Computed values

## AcBrCl2 (Cmcm)
r2SCAN meta-GGA results
clamped-ion permittivity ε_∞ computed with the r2SCAN functional: 3.71